Compound	Space group	Case	Theory	Remark	Result	experimental value
BaCaSn	P$\bar{6}$2m	-	r²SCAN	-	d$_{NN}$(Ca–Sn) 3.28 Å; d$_{NN}$(Ba–Sn) 3.66 Å	-
K$_2$CuP	Cmcm	-	r2SCANh	-	net magnetic moment μ 0.0 μB per atom	-
Sc$_2$Be$_2$C$_2$S	P6$_3$/mmc	-	diffusion Monte Carlo on cohesion (with LDA's fixed nodes, against r2SCAN)	-	change in cohesive energy on going from DFT to diffusion QMC -0.21 eV atom⁻¹	-
SiAsSe	Pnna	-	r2SCAN+rVV10	-	enthalpy of formation -0.3 eV atom⁻¹	-
MgPdF$_6$(01$\bar{1}$2)/InGaN$_2$(010) [wurtzite (10-10)] interface	-	-	r2SCAN+rVV10	-	ideal work of separation (W$_{sep}$) 1.06 J/m²; shortest nearest-neighbour distance across the interface 2.07 Å; dipole potential step across the interface 2.76 eV	-
LaMn$_3$Ga$_4$O$_{12}$	Im$\bar{3}$	-	r2SCAN+U	-	Néel transition temperature 22 K; mean-field transition temperature T$_{MF}$ 46 K; Curie–Weiss θ -73 K; spin-wave bandwidth 6.2 meV; highest magnon speed 1.7 km/s	-
BaSrGa$_2$Se$_5$	Pbca	-	r2SCAN+rVV10	-	net magnetic moment μ 0.0 μB per atom	-
Mg$_2$HgZnSe$_4$	I$\bar{4}$2m	Se vacancy ($\mathrm{V_{Se}}$)	DD-RSH-CAM	further charges may be stable	(2+/0) thermodynamic transition level above the valence band edge 1.57 eV; (2+/0) thermodynamic transition level below the conduction band edge 1.19 eV	-
Ba$_8$Pt$_3$Ag	R$\bar{3}$m	-	r2SCAN+rVV10	-	magnetization 0.011 T; P(E$_F$) 17 %	-
Hf$_3$Cu$_6$Ga$_5$	Immm	-	r²SCAN	-	orbital-resolved DOS at E$_F$ for Hf 5d (eV⁻¹ per Hf atom) 0.75; orbital-resolved DOS at E$_F$ for Cu 3d (eV⁻¹ per Cu atom) 0.12; orbital-resolved DOS at E$_F$ for Ga 4s (eV⁻¹ per Ga atom) 0.026; orbital-resolved DOS at E$_F$ for Ga 4p (eV⁻¹ per Ga atom) 0.29	-
Y2TeSe2	Immm	at 300 K	r2SCAN+rVV10	-	phonon frequency at which cumulative κ$_{lat}$ reaches 50% of the total 56 cm⁻¹; phonon frequency at which cumulative κ$_{lat}$ reaches 90% of the total 131 cm⁻¹	-
durangite (NaAl(AsO$_4$)F)	-	-	HSE	-	electronic part of the relative permittivity (ε$_{el}$) 2.61; index of refraction (n) 1.62; birefringence δ 0.033; R (below E$_g$) 0.056; electronic polarizability volume 7.38 Å³ per formula unit	refractive index = 1.673 (durangite, natural mineral), size of the birefringence = 0.05 (durangite, single crystal, at 589 nm, approximate)
CuPd(110) on HfO2(210) (polar orthorhombic hafnia structure)	-	-	r2SCAN+rVV10 with HSE06 band edges	-	Φ$_{Bn}$ 3.08 eV	-
Gd$_7$LuO$_{12}$	I2$_1$2$_1$2$_1$	at 300 K	r²SCAN	-	phononic part of the thermal conductivity 9.5 W/m-K; lattice thermal conductivity κ$_l$ in the absence of isotopic disorder 9.6 W/m-K; phonon thermal conductivity for a grain size of 100 nm 4.7 W/m-K; thermal diffusivity due to phonons 4.3 mm²/s; isochoric heat capacity per unit volume 2.22 MJ/(m³ K); anharmonic phonon linewidth as a percentage of phonon frequency (weighted by heat capacity) 1.6	-
WRh$_3$	P6$_3$/mmc	-	r²SCAN	-	calculated density 14.56 g cm⁻³; energy above the convex hull of competing phases -47 meV per atom; atomization energy per atom 6.35 eV atom⁻¹; electronic DOS g(E$_F$) 0.77 per eV per atom	-
YAlO$_3$	Cmcm	-	r²SCAN	-	theoretical lowest direct bandgap 4.73 eV	-